First-principles data

Ge5 S3 Se2 [Immm]; DFT-PBEsol; volume of the conventional unit cell: 400.2 Å³; number of atoms in the cell: 20
Cl1 Li1 Mg1 S1 [Pmn21]; DFT-r2SCAN; volume of the unit cell: 175.5 Å³; number of atoms in the cell: 8
Ag1 S1 Se1 [R3m]; DFT-r2SCAN; volume of the unit cell (hexagonal axes): 206.3 Å³; number of atoms in the cell: 9; volume per atom: 22.92 Å³
LaCoO3 [C2/c]; r2SCAN+U; unit cell volume: 237.4 Å³; number of formula units Z: 4
N4 Pu3 Y1 [Cmmm]; DFT-r2SCAN; volume of the unit cell (Z = 2): 242.1 Å³
Co2HfGe2 [I4/mmm]; rVV10; unit-cell volume (Z = 2): 149.3 Å³; volume per atom: 14.93 Å³
Pb1 S5 Sn4 [I4/mmm]; SCAN; volume of the conventional unit cell (Z = 2): 496.8 Å³; volume per atom: 24.84 Å³
gray antimony (Sb); PET-OMAD-S+D3(BJ) (machine-learned potential); conventional cell volume (hexagonal axes, 6 atoms): 168.1 Å³